Simulation summary

Crystal  Space group  Theory  ε∞ (scissor-corrected to the HSE06 gap)  Static dielectric constant ε0 with a scissor correction to the HSE06 gap
CdAsP  I212121  PBEsol, with the gap widened to HSE06's  11.3  16.4